DFT results

hexagonal Nb2 Se1 Te3 (space group P-6m2, hexagonal) by r2SCAN+rVV10 → Se 4p orbital occupancy per atom 4.4, selenium 4p band centre (filled states only, Fermi level at zero) -3.12 eV
InAl4PAs4 (space group R3m), -1.5% uniaxial strain along [0001] by PBEsol → lowest optical-branch frequency at the BZ center (negative for an imaginary mode) 38.81 1/cm
hexagonal Mo1 N2 Zn1 (space group P63mc, hexagonal) by HSE06 → calculated smallest direct band-gap energy E_g,dir 2.10 eV, calculated band gap including spin-orbit coupling 0.77 eV
trigonal Ge12 Si3 Sn1 (space group P3m1, trigonal), -3% biaxial strain in the (0001) plane by PET-MAD-S 1.6 (machine-learned potential) → atomic volume 22.0 Å^3/atom
rhombohedral B6 Co2 Y5 (space group R-3m, rhombohedral) by r²SCAN → E_form -0.52 eV/atom
monoclinic Cu3 Ga1 Y3 (space group C2/m, monoclinic) by r²SCAN → resistivity–mean free path product along the worst axis 32.5 ×10⁻¹⁶ Ω m²
tetragonal Mg6 Mn1 Ni1 O8 (space group P4/mmm, tetragonal) by HSE06 → calculated band gap 3.29 eV
orthorhombic Ca1 O4 Re1 (space group Pbcn, orthorhombic) by r²SCAN → electron effective mass along the a axis 2.4 m₀, electron effective mass m_e* along the b direction 2.9 m₀, electron effective mass along the c axis 3.8 m₀
MgTiO3 (space group I4/m) by rigid-ion Morse (force field) → Hill shear modulus 35.00 GPa, aggregate Young's modulus Y (VRH) 91.06 GPa, elastic stiffness coefficient c11 101.9 GPa, elastic stiffness coefficient c12 38.98 GPa, elastic stiffness coefficient c13 58.14 GPa, elastic stiffness coefficient c33 231.0 GPa
Cd3HgZn2Te6 (space group P3m1) by r²SCAN → E_form -0.48 eV/atom
trigonal As2 C1 N1 Zr4 (space group P-3m1, trigonal) by r²SCAN → avg. Im ε_inter for λ from 800 to 2500 nm 23
trigonal Al2 Cu3 Ni1 Zr2 (space group P3m1, trigonal) by r²SCAN → E_form -0.46 eV/atom